compound  symmetry  method  remark  result
Re<sub>2</sub>NiSn  Ama2  PET-OMat-S (machine-learned potential)  -  unit cell volume (Z = 4) 247.8 Å³; volume per atom 15.48 Å³
WMo  Ama2  EAM (force field)  -  unit cell volume 264.7 Å³; number of formula units Z 8
PtRh2  I4/mmm  SCAN  -  unit cell volume 83.67 Å³; number of atoms in the cell 6; volume per atom 13.95 Å³
URh2Si2  Fmmm  SevenNet-l3i5 (machine-learned potential)  -  unit cell volume (Z = 4) 326.8 Å³; volume per atom 16.34 Å³
Sc<sub>2</sub>VTe<sub>4</sub>  Cm  r²SCAN+rVV10  -  unit cell volume (Z = 2) 383.9 Å³; volume per atom 27.42 Å³
Ti<sub>2</sub>AlB<sub>2</sub>  P-6m2  r2SCAN  -  unit cell volume (Z = 1) 60.00 Å³; volume per atom 12.00 Å³
LuBiO4  P21/c  PBEsol  -  unit cell volume (Z = 4) 310.3 Å³; volume per atom 12.93 Å³
RbLiCuAlSnS<sub>5</sub>  P222<sub>1</sub>  HSE06  -  unit cell volume 453.8 Å³; number of formula units Z 2; volume per atom 22.69 Å³
Na<sub>2</sub>TlPO<sub>4</sub>  I-42m  PBEsol  -  unit cell volume (16 atoms) 231.7 Å³
C<sub>11</sub>H<sub>16</sub>N<sub>2</sub>O<sub>2</sub>S  P-1  r²SCAN+rVV10  -  unit cell volume (64 atoms) 539.5 Å³
MnGaSe<sub>2</sub>Cl  P2/m  MACE-MPA-0 (machine-learned potential)  not the ground state  unit cell volume (5 atoms) 118.2 Å³; volume per atom 23.63 Å³
Ir<sub>2</sub>Rh  I4/mmm  r2SCAN  -  unit cell volume (6 atoms) 84.75 Å³
FeCoAl4  P4/mmm  r2SCAN  -  unit cell volume (Z = 1) 76.02 Å³
WC-type VN  P-6m2  r2SCAN  -  unit cell volume 17.09 Å³; number of formula units Z 1
Li<sub>5</sub>NbO<sub>4</sub>  P-1  r2SCAN  -  unit cell volume 761.6 Å³; number of atoms in the cell 80
RbClF2  C2/m  r2SCAN  -  unit cell volume 192.9 Å³; number of atoms in the cell 8; volume per atom 24.12 Å³
NaGeF2Br  P21/m  PBEsol  doubtful: it relaxed to a cell whose proportions differ from the given one's by over 8%  unit cell volume (10 atoms) 186.7 Å³; volume per atom 18.67 Å³
antiperovskite Ca<sub>3</sub>NBi  Pm-3m  PET-OMAD-S (machine-learned potential)  -  unit cell volume (Z = 1) 113.6 Å³; volume per atom 22.73 Å³
VCr<sub>2</sub>CoAs<sub>3</sub>  P-3m1  r²SCAN+rVV10  -  unit cell volume 211.1 Å³; number of atoms in the cell 14
OsSe6  P21  r²SCAN+rVV10  -  unit cell volume 689.1 Å³; number of formula units Z 4; volume per atom 24.61 Å³
w-BN  -  LDA  -  unit cell volume 23.10 Å³; number of formula units Z 2; volume per atom 5.775 Å³
ZrTaNb<sub>2</sub>Ge<sub>2</sub>  P4mm  r2SCAN  -  unit cell volume (6 atoms) 106.9 Å³
CeB<sub>4</sub>C<sub>2</sub>  I4/mmm  r2SCAN  -  unit cell volume 118.9 Å³; number of atoms in the cell 14
β-La  -  PBE  -  unit cell volume 147.2 Å³; number of atoms in the cell 4
YbNiGeF  P4/nmm  r2SCAN  -  unit cell volume 123.4 Å³; number of formula units Z 2
Mg<sub>2</sub>Pd<sub>3</sub>Bi  C2/m  GAM  -  unit cell volume 222.3 Å³; number of formula units Z 2
Rb<sub>2</sub>BeO<sub>2</sub>  P2<sub>1</sub>/c  r2SCAN  -  unit cell volume 362.6 Å³; number of atoms in the cell 20
SrPd<sub>3</sub>Bi<sub>2</sub>  C2/m  r2SCAN  -  unit cell volume 547.4 Å³; number of atoms in the cell 24
Lu2GaAlO6  R3  PBEsol  -  unit cell volume (hexagonal axes) 337.5 Å³; number of formula units Z 3
TiNi<sub>15</sub>Si<sub>4</sub>  P4/mmm  r2SCAN  -  unit cell volume (Z = 1) 211.8 Å³; volume per atom 10.59 Å³
perovskite CaPdH<sub>3</sub>  -  LDA  -  unit cell volume (Z = 1) 48.43 Å³
Mg3PbSe4  Pm-3m  PBEsol  -  unit cell volume (8 atoms) 182.8 Å³; volume per atom 22.85 Å³